According to r²SCAN+U, InV$_{2}$O$_{6}$ [P-1] (evaluated at temperature T = 600 K) has a lattice thermal conductivity of 2.8 W/(m K), an isotopically pure lattice thermal conductivity of 2.8 W/(m K), a lattice thermal conductivity in 100 nm grains of 2.4 W/(m K), a lattice thermal diffusivity of 0.83 mm²/s, an isochoric heat capacity of 3.31 MJ/(m³ K) and a heat capacity weighted anharmonic linewidth percent of frequency of 6.2.
At the r²SCAN level, BaAg2O4 [I41/a] (at 300 K) shows a lattice thermal conductivity (a) of 9.5 W/(m K), a lattice thermal conductivity (b) of 9.5 W/(m K) and a lattice thermal conductivity (c) of 10 W/(m K).
At the r²SCAN level, strontium orthosilicate (Sr$_{2}$SiO$_{4}$) [Fddd] (evaluated at temperature T = 600 K) shows a lattice thermal conductivity of 2.4 W/(m K), an isotopically pure lattice thermal conductivity of 2.4 W/(m K), a lattice thermal conductivity in 100 nm grains of 2.1 W/(m K), a lattice thermal diffusivity of 0.96 mm²/s, an isochoric heat capacity of 2.50 MJ/(m³ K) and a heat capacity weighted anharmonic linewidth percent of frequency of 5.1.
According to r²SCAN+rVV10, CoInTiS3 [P21/m] (at 300 K) has a lattice thermal conductivity of 1.4 W/(m K), an isotopically pure lattice thermal conductivity of 1.4 W/(m K), a lattice thermal conductivity in 100 nm grains of 1.2 W/(m K), a lattice thermal diffusivity of 0.75 mm²/s, an isochoric heat capacity of 1.91 MJ/(m³ K) and a heat capacity weighted anharmonic linewidth percent of frequency of 4.4.
According to r²SCAN+rVV10, YAlSe$_{3}$ [Pm] (evaluated at temperature T = 300 K) has a lattice thermal conductivity of 1.7 W/(m K), an isotopically pure lattice thermal conductivity of 1.7 W/(m K), a lattice thermal conductivity in 100 nm grains of 1.4 W/(m K), a lattice thermal diffusivity of 1.2 mm²/s, an isochoric heat capacity of 1.38 MJ/(m³ K) and a heat capacity weighted anharmonic linewidth percent of frequency of 2.8.
At the r²SCAN level, Sc$_{2}$(SeO$_{3}$)(SeO$_{4}$)(TeO$_{3}$) [P2$_{1}$/c] (evaluated at temperature T = 300 K) shows a lattice thermal conductivity (a) of 1.3 W/(m K), a lattice thermal conductivity (b) of 1.1 W/(m K) and a lattice thermal conductivity (c) of 0.89 W/(m K).
According to r²SCAN, RbHB$_{2}$P$_{2}$O$_{9}$ [P2$_{1}$/c] (evaluated at temperature T = 300 K) has a lattice thermal conductivity of 1.4 W/(m K), an isotopically pure lattice thermal conductivity of 1.4 W/(m K), a lattice thermal conductivity in 100 nm grains of 1.3 W/(m K), a lattice thermal diffusivity of 0.73 mm²/s and an isochoric heat capacity of 1.87 MJ/(m³ K).
At the r²SCAN level, LaAgO$_{3}$ [Pbcm] (evaluated at temperature T = 600 K) shows a lattice thermal conductivity of 3.7 W/(m K), an isotopically pure lattice thermal conductivity of 3.7 W/(m K), a lattice thermal conductivity in 100 nm grains of 2.6 W/(m K), a lattice thermal diffusivity of 1.4 mm²/s, an isochoric heat capacity of 2.61 MJ/(m³ K) and a heat capacity weighted anharmonic linewidth percent of frequency of 4.0.